DFT results

Formula  Symmetry  Functional  Remark  Result
Y2ZnPt3  R-3m  MS1  -  cell volume (hexagonal axes) 326.1 Å³; number of atoms in the cell 18
TiTeO4  Cmmm  GGA-PBEsol  -  unit-cell volume 146.2 Å³; number of formula units Z 2
YAg3Si2  P6/mmm  GGA-PBEsol  -  volume of the unit cell 108.8 Å³; number of formula units Z 1; volume per atom 18.13 Å³
IrSi3As3  Cm  HSE  -  volume of the unit cell (14 atoms) 256.8 Å³
GaB3As3Sb  P3m1  PET-OMAD-S (machine-learned potential)  -  unit cell volume 133.9 Å³; number of formula units Z 1
PtZnGa  P-62m  GGA-PBEsol  -  volume of the conventional unit cell 135.3 Å³; number of formula units Z 3; volume per atom 15.03 Å³
LaRhO3  Pnma  SCAN  -  unit-cell volume (20 atoms) 249.2 Å³
Pt2CoCu4  C2/m  GGA-PBEsol  -  cell volume V 175.9 Å³; number of atoms in the cell 14
MgHfRhZn  F-43m  r²SCAN  -  volume of the conventional unit cell (Z = 4) 264.2 Å³
MnGa2  P4/mmm  GGA-PBEsol  -  unit cell volume 46.42 Å³; number of atoms in the cell 3
Sc4SnC2Te  P-6m2  r²SCAN  -  unit-cell volume 146.1 Å³; number of formula units Z 1
Al5CoPd3Pt  Pmm2  r²SCAN  -  conventional cell volume 137.3 Å³; number of atoms in the cell 10; volume per atom 13.73 Å³
LiBi2MnO6  R3  r²SCAN+U  -  unit cell volume (hexagonal axes) 358.5 Å³; number of formula units Z 3
Ca4MgCdSb4  Cm  r²SCAN+rVV10  -  conventional cell volume (20 atoms) 588.8 Å³; volume per atom 29.44 Å³
FeB-type hafnium monosilicide  Pnma  AM05  -  cell volume 133.1 Å³; number of atoms in the cell 8
Mg2Zn2Al  P4/mbm  GGA-PBEsol  -  cell volume V 179.7 Å³; number of atoms in the cell 10
Y2LiSb4  P-4m2  HSE  -  unit-cell volume (7 atoms) 177.3 Å³; volume per atom 25.33 Å³
orthorhombic MgC2O4·2H2O  -  r²SCAN+D3  -  unit cell volume 1020 Å³; number of atoms in the cell 104
BiSbTe3  P2_1/m  optB88-vdW  -  volume of the conventional unit cell 359.1 Å³; number of formula units Z 2
TaSbO5  Pm  BLYP  doubtful  unit cell volume (7 atoms) 104.6 Å³; volume per atom 14.94 Å³
Li2PaTiSe4  P2/m  r²SCAN  -  volume of the unit cell 171.9 Å³; number of formula units Z 1
KHgCl3  Pm-3m  GGA-PBEsol  -  unit cell volume (5 atoms) 142.7 Å³
C2H8N4O3  P21/c  HSE06+D3(BJ)  -  unit cell volume (Z = 4) 572.2 Å³; volume per atom 8.414 Å³
RbMo2SbO8  P2/c  r²SCAN+rVV10  -  volume of the unit cell (24 atoms) 380.4 Å³
SnGeSTe  Pmn2_1  LDA  -  unit cell volume (8 atoms) 199.2 Å³
CaCdAs2  P2_1/m  r²SCAN+rVV10  -  volume of the conventional unit cell (Z = 2) 182.4 Å³
TaV2C2  P6_3/mmc  r²SCAN  -  volume of the conventional unit cell (Z = 2) 110.7 Å³; volume per atom 11.07 Å³
Zn3S2Se  P3m1  GGA-PBEsol  -  cell volume V 121.6 Å³; number of formula units Z 1; volume per atom 20.26 Å³
BaRh2Bi2  I4/mmm  r²SCAN+rVV10  -  conventional cell volume 260.6 Å³; number of atoms in the cell 10
CaTa4O11  P6_322  r²SCAN  -  unit cell volume (Z = 2) 411.8 Å³
LiSi2P3  Imm2  GGA-PBEsol  -  cell volume 225.4 Å³; number of atoms in the cell 12
V6Cr2Ga  C2/m  r²SCAN  -  conventional cell volume 239.9 Å³; number of atoms in the cell 18